Q: What does r2SCAN + SOC give for electrons in ZnGaAlTeSe3 (P1)?
A: The maximum power factor per unit relaxation time (PF/τ) at 300 K is 7.1 ×10¹⁰ W/(m K² s), the maximum power factor per unit relaxation time (PF/τ) at 600 K is 24 ×10¹⁰ W/(m K² s) and the maximum power factor per unit relaxation time (PF/τ) at 900 K is 45 ×10¹⁰ W/(m K² s).

Task: estimate the HSE06 + SOC result for mobile holes (h⁺) in RbLaO2 (R-3m).
Answer: maximum power factor per unit relaxation time (PF/τ) at 300 K 26 ×10¹⁰ W/(m K² s), maximum power factor per unit relaxation time (PF/τ) at 600 K 43 ×10¹⁰ W/(m K² s) and maximum power factor per unit relaxation time (PF/τ) at 900 K 48 ×10¹⁰ W/(m K² s)

Q: What does HSE06 + SOC give for electrons in AgGaSeS (I212121)?
A: The maximum power factor per unit relaxation time (PF/τ) at 300 K is 1.6 ×10¹⁰ W/(m K² s), the maximum power factor per unit relaxation time (PF/τ) at 600 K is 4.3 ×10¹⁰ W/(m K² s) and the maximum power factor per unit relaxation time (PF/τ) at 900 K is 7.7 ×10¹⁰ W/(m K² s).

Task: estimate the r2SCAN + SOC result for electron transport in TlBe2F5 (C2/c).
Answer: maximum power factor per unit relaxation time (PF/τ) at 300 K 4.0 ×10¹⁰ W/(m K² s) and maximum power factor per unit relaxation time (PF/τ) at 600 K 10 ×10¹⁰ W/(m K² s)

Task: estimate the r2SCAN + SOC result for electron transport in AgScHfS4 (Imma) (remark: The undoped crystal's own electrons and holes change the coefficient by 10 μV/K or more up to 10¹⁸ per cm³ at 900 K, and the second set's often at heavier doping and lower temperature too. Those values hang on the gap, and on giving electrons and holes the same relaxation time. r2SCAN usually makes a gap too narrow. HSE06 gives these bands a gap of 1.55 eV).
Answer: maximum PF/τ at 300 K with a Seebeck coefficient of at least 100 μV/K in magnitude 4.6 ×10¹⁰ W/(m K² s) and maximum PF/τ at 600 K with a Seebeck coefficient of at least 100 μV/K in magnitude 26 ×10¹⁰ W/(m K² s)

Task: estimate the HSE06 + SOC result for mobile holes (h⁺) in gallium(II) sulfide (P-6m2).
Answer: maximum power factor per unit relaxation time (PF/τ) at 300 K 7.7 ×10¹⁰ W/(m K² s) and maximum power factor per unit relaxation time (PF/τ) at 600 K 17 ×10¹⁰ W/(m K² s)

Q: What does r2SCAN + SOC give for mobile holes (h⁺) in CdZnSn2Sb4 (I-4) (remark: The undoped crystal's own electrons and holes change the coefficient by 10 μV/K or more up to 10¹⁹ per cm³ at 300 K, up to 10¹⁹ at 600 K and up to 10²⁰ at 900 K, and the second set's often at heavier doping and lower temperature too. Those values, of which some even have their sign reversed, hang on the gap, and on giving electrons and holes the same relaxation time. r2SCAN usually makes a gap too narrow)?
A: The maximum power factor per unit relaxation time (PF/τ) at 300 K is 4.3 ×10¹⁰ W/(m K² s), the maximum power factor per unit relaxation time (PF/τ) at 600 K is 17 ×10¹⁰ W/(m K² s) and the maximum power factor per unit relaxation time (PF/τ) at 900 K is 36 ×10¹⁰ W/(m K² s).

Q: What does r2SCAN + SOC give for electron transport in Si2(CN2)N2 (Aea2)?
A: The maximum power factor per unit relaxation time (PF/τ) at 300 K is 9.5 ×10¹⁰ W/(m K² s), the maximum power factor per unit relaxation time (PF/τ) at 600 K is 30 ×10¹⁰ W/(m K² s) and the maximum power factor per unit relaxation time (PF/τ) at 900 K is 50 ×10¹⁰ W/(m K² s).